DFT results

Q: What does r²SCAN give for RbC4N3 in P-1, #2?
A: The magnetic moment is 0.00 μB per formula unit.

Task: estimate the HSEsol result for ZnTe in P6422.
Answer: magnetic moment 0.00 μB per formula unit

Q: What does MS1 give for TiCo2In in Fm-3m, #225 (remark: doubtful; other calculations of this phase find no net moment)?
A: The magnetic moment is 1.40 μB per formula unit.

Task: estimate the rVV10 result for Rb2MnS2 in Ibam, #72 (remark: other calculations of this phase find no net moment).
Answer: magnetic moment 5.0 μB per formula unit